First-principles data

At the HSE06 level, a random alloy of La3Ta0.2Sb0.8O7 (space group Cmcm) shows a theoretical VBM–CBM gap of 4.82 eV.